DFT results

According to r2SCAN with HSE06 band edges, magnesium replacing praseodymium in Pr₂(HPO₃)₃·H₂O (P2₁/c) (site 4e at 0.32 0.08 0.27, in equilibrium with the phases into which the crystal would decompose) (remark: further charges may be stable) has a formation energy ΔEf with the Fermi level at the center of the bandgap of 1.39 eV.
According to r2SCAN with HSE06 band edges, N on S's site in NaLuS2 (R-3m) (in the growth that favours it most) has a formation energy ΔEf with the Fermi level at the center of the bandgap of 1.43 eV.
According to r2SCAN with HSE06 band edges, magnesium replacing gallium in AgCd₂GaS₄ (I-42m) (in the growth that favours it most) (remark: further charges may be stable) has a formation energy ΔEf with the Fermi level at the center of the bandgap of 0.56 eV.
At the r2SCAN+rVV10 with HSE06 band edges level, aluminum replacing magnesium in CdMgTe₂ (R3m) (in the growth that favours it most) shows a formation energy ΔEf with the Fermi level at the center of the bandgap of 0.05 eV.
At the r2SCAN with HSE06 band edges level, zirconium replacing yttrium in La₃O₆Y (Ia-3) (in the growth that favours it most) (remark: further charges may be stable) shows a formation energy ΔEf with the Fermi level at the center of the bandgap of -1.32 eV.
At the r2SCAN with HSE06 band edges level, a missing rhodium atom in As₂IrRhTi₂ (Pm) (site 1a at 0.19 0 0.56, in the growth that favours it most) shows a formation energy ΔEf with the Fermi level at the center of the bandgap of 1.58 eV.
At the r2SCAN with HSE06 band edges level, a hydrogen interstitial in BeCu₂S₄Si (I-42m) (in the growth that favours it most) shows a formation energy ΔEf with the Fermi level at the center of the bandgap of 1.88 eV.
According to r2SCAN with HSE06 band edges, antisite germanium on the magnesium sublattice in Ag₂GeMgS₄ (I-4) (in the growth that favours it most) (remark: further charges may be stable) has a formation energy ΔEf with the Fermi level at the center of the bandgap of 0.97 eV.